Computed values

At the r2SCAN with HSE06 band edges level, a H_i center in ErKO2 (R-3m) (remark: 4f levels left out) shows a charge-state transition level (1+/1-) referenced to the VBM of 3.65 eV and a charge-state transition level (1+/1-) under the CBM of 1.99 eV.
At the DD-RSH-CAM level, an In_Cd center in Cd2HgS3 (Cc) (4a (0.5, 0.08, 0.5)) shows a charge-state transition level (1+/0) referenced to the VBM of 1.92 eV and a charge-state transition level (1+/0) under the CBM of 0.01 eV.
According to DD-RSH-CAM, a K_Si center in α-silicon nitride (P31c) (direct coordinates 0.08 0.51 0, Wyckoff symbol 6c) has a charge-state transition level (0/1-) referenced to the VBM of 2.05 eV, a charge-state transition level (0/1-) under the CBM of 5.24 eV, a charge-state transition level (1-/2-) referenced to the VBM of 4.09 eV, a charge-state transition level (1-/2-) under the CBM of 3.20 eV, a charge-state transition level (2-/3-) referenced to the VBM of 4.23 eV and a charge-state transition level (2-/3-) under the CBM of 3.07 eV.
At the r2SCAN with HSE06 band edges level, a Co_Zn center in GeN4SiZn2 (P21) (2a (0.08, 0, 0.37)) shows a charge-state transition level (1+/0) referenced to the VBM of 1.17 eV, a charge-state transition level (1+/0) under the CBM of 2.99 eV, a charge-state transition level (0/1-) referenced to the VBM of 4.03 eV and a charge-state transition level (0/1-) under the CBM of 0.13 eV.
At the r2SCAN with HSE06 band edges level, a H_i center in CsH5N2 (Pnma) shows a charge-state transition level (1+/1-) referenced to the VBM of 3.14 eV.
According to r2SCAN with HSE06 band edges, O on F's site in BaAl(BO3)F2 (P-62c) has a charge-state transition level (1+/0) referenced to the VBM of 1.69 eV, a charge-state transition level (1+/0) under the CBM of 6.61 eV, a charge-state transition level (0/1-) referenced to the VBM of 2.91 eV and a charge-state transition level (0/1-) under the CBM of 5.39 eV.
At the HSE level, O vacancy in Sr3W2O9 (C2/c) (site 8f at 0.16 0.01 0.41) (remark: further charges may be stable) shows a charge-state transition level (2+/1+) referenced to the VBM of 3.72 eV, a charge-state transition level (2+/1+) under the CBM of 0.58 eV, a charge-state transition level (1+/0) referenced to the VBM of 3.84 eV and a charge-state transition level (1+/0) under the CBM of 0.46 eV.
At the HSE level, a F_S center in chalcostibite copper antimony disulfide (direct coordinates 0.38 0.25 0.6, Wyckoff symbol 4c) (remark: further charges may be stable) shows a charge-state transition level (1+/1-) referenced to the VBM of 1.04 eV and a charge-state transition level (1+/1-) under the CBM of 0.58 eV.
At the HSE level, a Li_i center in Be2C (beryllium carbide) (Fm-3m) shows a charge-state transition level (1+/0) referenced to the VBM of 1.89 eV and a charge-state transition level (1+/0) under the CBM of 0.02 eV.
At the HSE level, a V_Si center in AgCdCuSe4Si (I-4) shows a charge-state transition level (2+/1+) referenced to the VBM of 0.48 eV and a charge-state transition level (2+/1+) under the CBM of 0.89 eV.
According to r2SCAN+rVV10 with HSE06 band edges, a V_Mg center in Cu2GeMgTe4 (I-42m) (remark: further charges may be stable) has a charge-state transition level (0/1-) referenced to the VBM of 0.05 eV, a charge-state transition level (0/1-) under the CBM of 0.83 eV, a charge-state transition level (1-/2-) referenced to the VBM of 0.18 eV and a charge-state transition level (1-/2-) under the CBM of 0.70 eV.
According to DD-RSH-CAM, a H_i center in CsS2Tm (R-3m) (remark: 4f levels left out) has a charge-state transition level (1+/1-) referenced to the VBM of 2.53 eV and a charge-state transition level (1+/1-) under the CBM of 1.15 eV.
According to HSE, a V_Te center in InScTe3 (Cmc21) (4a (0, 0.06, 0.75)) (remark: further charges may be stable) has a charge-state transition level (2+/0) referenced to the VBM of 0.21 eV, a charge-state transition level (2+/0) under the CBM of 0.95 eV, a charge-state transition level (0/2-) referenced to the VBM of 1.12 eV and a charge-state transition level (0/2-) under the CBM of 0.04 eV.
According to HSE, Tb on W's site in Tb3WO6(BO3) (P63) (remark: 4f levels left out) has a charge-state transition level (1-/3-) referenced to the VBM of 1.93 eV and a charge-state transition level (1-/3-) under the CBM of 2.93 eV.
At the HSE level, a V_Zn center in BCl2O3RbZn2 (R32) shows a charge-state transition level (0/2-) referenced to the VBM of 2.26 eV and a charge-state transition level (0/2-) under the CBM of 3.35 eV.
According to DD-RSH-CAM, a Zr_Ba center in Ba4O10Zr3 (I4/mmm) (reduced coordinates (0, 0, 0.3), position 4e) (remark: further charges may be stable) has a charge-state transition level (2+/1+) referenced to the VBM of 5.19 eV, a charge-state transition level (2+/1+) under the CBM of 0.72 eV, a charge-state transition level (1+/0) referenced to the VBM of 5.28 eV and a charge-state transition level (1+/0) under the CBM of 0.62 eV.
According to DD-RSH-CAM, a La_Hg center in wurtz-stannite Cu2HgS4Si (remark: further charges may be stable) has a charge-state transition level (1+/1-) referenced to the VBM of 2.03 eV and a charge-state transition level (1+/1-) under the CBM of 0.11 eV.
At the HSE level, a H_i center in BF2KO (P21/c) shows a charge-state transition level (1+/1-) referenced to the VBM of 4.78 eV and a charge-state transition level (1+/1-) under the CBM of 3.33 eV.
According to DD-RSH-CAM, a H_i center in CaCu2S2 (P-3m1) has a charge-state transition level (1+/0) referenced to the VBM of 1.34 eV, a charge-state transition level (1+/0) under the CBM of 1.61 eV, a charge-state transition level (0/1-) referenced to the VBM of 1.50 eV and a charge-state transition level (0/1-) under the CBM of 1.45 eV.
According to HSE, a Nb_Hf center in HfS2 (hafnium disulphide) (P63/mmc) has a charge-state transition level (1+/0) referenced to the VBM of 0.94 eV, a charge-state transition level (1+/0) under the CBM of 0.94 eV, a charge-state transition level (0/1-) referenced to the VBM of 1.64 eV and a charge-state transition level (0/1-) under the CBM of 0.24 eV.
At the HSE level, a Mg_Cu center in CuKS3Zr (Cmcm) shows a charge-state transition level (1+/0) referenced to the VBM of 1.47 eV and a charge-state transition level (1+/0) under the CBM of 0.01 eV.
At the HSE level, a Cl_O center in Na2O7P2Pd (C2/c) (8f lattice site located at 0.19, 0.48, 0.39) (remark: further charges may be stable) shows a charge-state transition level (1+/0) referenced to the VBM of 2.77 eV and a charge-state transition level (1+/0) under the CBM of 0.93 eV.
At the DD-RSH-CAM level, an O_i center in BNa2O3Rb (Pmmn) (remark: further charges may be stable) shows a charge-state transition level (0/1-) referenced to the VBM of 4.42 eV, a charge-state transition level (0/1-) under the CBM of 3.19 eV, a charge-state transition level (1-/2-) referenced to the VBM of 5.40 eV and a charge-state transition level (1-/2-) under the CBM of 2.21 eV.
According to HSE, Cl on O's site in Ca11Al14O32 (C2) (site 4c at 0.22 0.3 0.63) has a charge-state transition level (1+/1-) referenced to the VBM of 4.18 eV and a charge-state transition level (1+/1-) under the CBM of 0.72 eV.
At the r2SCAN+rVV10 with HSE06 band edges level, a Ni_Cd center in wurtzite cadmium selenide shows a charge-state transition level (1+/0) referenced to the VBM of 0.25 eV and a charge-state transition level (1+/0) under the CBM of 1.33 eV. Experiment gives CdSe (P63mc) a defect level above the valence band of 0.32 eV (for Ni, donor (0/+), substitutional on cation site).
At the r2SCAN with HSE06 band edges level, a C_As center in AsRuV (F-43m) (remark: further charges may be stable) shows a charge-state transition level (1+/1-) referenced to the VBM of 0.42 eV and a charge-state transition level (1+/1-) under the CBM of 0.75 eV.
At the HSE level, a Mg_Cu center in CdCu2GeS2Se2 (Fmm2) shows a charge-state transition level (1+/0) referenced to the VBM of 1.21 eV and a charge-state transition level (1+/0) under the CBM of 0.01 eV.
According to HSE, a H_i center in β-ruthenium tetraphosphide (P-1) has a charge-state transition level (1+/1-) referenced to the VBM of 1.18 eV and a charge-state transition level (1+/1-) under the CBM of 0.74 eV.
At the r2SCAN with HSE06 band edges level, an O_P center in chalcopyrite cadmium germanium phosphide shows a charge-state transition level (1+/0) referenced to the VBM of 0.81 eV, a charge-state transition level (1+/0) under the CBM of 0.85 eV, a charge-state transition level (0/1-) referenced to the VBM of 0.86 eV and a charge-state transition level (0/1-) under the CBM of 0.81 eV.
At the HSE level, O vacancy in Sr3WO6 (P21/c) (remark: further charges may be stable; From another starting structure this defect rearranged the whole cell, so a lower form exists, its energies are upper limits, and its levels may be wrong) shows a charge-state transition level (2+/1+) referenced to the VBM of 3.58 eV, a charge-state transition level (2+/1+) under the CBM of 0.94 eV and a charge-state transition level (1+/0) referenced to the VBM of 4.09 eV.
According to HSE, the N_O–Ta_Sn center in rutile stannic oxide (P42/mnm) (remark: N_O–Ta_Sn(+6) may not be converged; the host may rearrange around N_O–Ta_Sn(+6)) has a charge-state transition level (6+/1+) referenced to the VBM of 0.61 eV and a charge-state transition level (6+/1+) under the CBM of 2.23 eV.
According to r²SCAN, the C_As–V_As center in zinc-blende boron arsenide (remark: C_As–v_As(0) can rearrange into a lower defect; C_As–v_As(-1) can rearrange into a lower defect) has a charge-state transition level (0/1-) referenced to the VBM of 0.81 eV.